First-principles data

Calculations on orthorhombic Co3Ni2Pt3 (#71) with r2SCAN yield a local magnetic moment on Ni of 0.90 Bohr magnetons.

Calculations on δ-O3SiSr (at T = 300 K) with r2SCAN yield a third-order anharmonic force in classically sampled thermal configurations as a percent of the harmonic force of 14, a percentage of the inverse lifetime of heat-carrying phonons due to four-phonon collisions of 6 and a percent of lattice heat conduction due to interband phonon tunneling of 13.

With HSE06, we obtain for monoclinic AsBaRbSe4 (#11) a calculated E_g (direct) of 1.79 eV and a calculated band gap including spin-orbit coupling of 1.79 eV.

Calculations on CsCl-type InPd (+1.2% (110) biaxial strain) with r2SCAN yield a volume of 17.7 Å3/atom.

With r²SCAN with HSE06 band edges, we obtain for a Pt-on-Mg antisite defect in monoclinic La2MgO6Pt (#14) a number of unpaired electrons (q = +2) of 0.00, a number of unpaired electrons (q = +1) of 1, a number of unpaired electrons (q = 0) of 2 and a number of unpaired electrons (q = -2) of 0.00.

With r2SCAN, we obtain for rhombohedral AlFe4Si2V (#166) (-2.25% (10-10) biaxial strain) a lowest zone-center optical phonon frequency (negative if imaginary) of 214.3 cm^-1.

With r2SCAN, we obtain for the 119Sn Mössbauer spectrum of RuInSn (P4/nmm) a Sn Mössbauer isomer shift with respect to CaSnO3 or SnO2 of 1.70 mm/s, a Sn quadrupole splitting of 0.69 mm/s, a V_zz at the Sn nucleus of -8.29 ×10²¹ V/m² and an EFG asymmetry (Sn) of 0.00.

Calculations on tetragonal BaClLuO2 (#99) (with the lattice vectors of BaLaO2Cl) with r2SCAN yield a mean nearest-neighbor separation of 2.418 Å and a mean Lu-site bond distance (CN = 4) of 2.267 Å.

Calculations on Cs2Bi2Ga2O7 (P-3m1) with r2SCAN yield a volume of 21.0 Å3/atom.

With r²SCAN + spin-orbit coupling, we obtain for n-type conduction in hexagonal Na3P (#194) a thermopower at 300 K for a doping level of 1e+18 cm⁻³ of -249 μV K⁻¹, a thermopower at 300 K for a doping level of 1e+19 cm⁻³ of -92 μV K⁻¹ and a thermopower at 300 K for a doping level of 1e+20 cm⁻³ of -26 μV K⁻¹.

Calculations on interstitial Te in CsLiHgTe2 (I-4m2) (in the growth that favours it most) with r²SCAN+rVV10 with HSE06 band edges yield a ΔH_f (E_F = E_VBM + E_g/2) of 1.53 eV.

Calculations on tetragonal MnRh2Si (#123) with r2SCAN yield a V_zz at the Rh nucleus of 1.42 ×10²¹ V/m², an EFG asymmetry (Rh) of 0.00, a V_zz at the Mn nucleus of 0.02 ×10²¹ V/m², a V_zz at the Si nucleus of -2.00 ×10²¹ V/m² and an EFG asymmetry (Si) of 0.00.